DFT results

Ca5As3H (No. 193) was studied in r2SCAN with spin–orbit coupling, where its spin-splitting energy ΔE (VB) equals 0.00 meV, its valence-band spin-splitting coefficient α equals 0.00 eV Å, its CB spin splitting equals 0.00 meV and its conduction-band spin-splitting constant α equals 0.00 eV Å.

Within DFT-HSE06, a pair made of a Ga atom occupying an In lattice site and a Si atom occupying an In lattice site (Ga_{In}–Si_{In}) in bixbyite indium(III) oxide (No. 206) is found to have a spin magnetic moment in the +2 charge state of 1 μ_B and a spin magnetic moment in the +1 charge state of 0 μ_B.

Within r2SCAN shifted to the HSE06 gap, RuRb5O4F2 (No. 38) is found to have a static index of refraction (electronic only) of 1.66, an ε_inf of 2.75, a refractive index at a wavelength of 589 nm of 1.71, a birefringence Δn at long wavelengths of 0.009, a birefringence at a wavelength of 589 nm of 0.012 and a threshold energy for direct absorption of 1 per micrometer of 2.71 eV.

Conduction-band electrons in orthorhombic perovskite strontium hafnate (No. 62) was studied in HSE06 with spin–orbit coupling, where its peak thermoelectric power factor per relaxation time at room temperature equals 8.2 ×10¹⁰ W/(m K² s), its peak thermoelectric power factor per relaxation time at 600 K equals 29 ×10¹⁰ W/(m K² s) and its peak thermoelectric power factor per relaxation time at 900 K equals 57 ×10¹⁰ W/(m K² s).

Al3AgCa4 (No. 25) was studied in DFT-r2SCAN, where its EFG Vzz (Ag) equals 10.3 ×10²¹ V/m² and its asymmetry parameter of the electric field gradient at Ag equals 0.64.

a ZrRu2/Ge(111) Schottky contact was studied in DFT-r2SCAN, where its interfacial energy σ equals 0.22 J/m².

Within DFT-r2SCAN, BaY2Si2O7F2 (P-1) is found to have a net spin moment of 0.0 μ_B/atom.

Within DFT-r2SCAN, neutral In on the Sn site (In_{Sn}) (5-fold site) in ordered BaIn2Ge0.5Sn1.5 (No. 115) (30-atom cell, μi = μi(pure element)) is found to have a defect formation enthalpy ΔHf of -0.2 eV.